{"compound": "In1 La1 O1 Se2", "space_group": "#129", "method": "r2SCAN meta-GGA", "density-of-states mass of conduction electrons [m_e]": 1.4, "effective density of states in the conduction band at room temperature [cm^-3]": 4e+19, "energy offset of the second conduction band from the first [eV]": 0.21, "hole mass [m_e]": 1.2, "hole density-of-states effective mass [m_e]": 2.5, "valence-band effective DOS at room temperature [cm^-3]": 9.8e+19}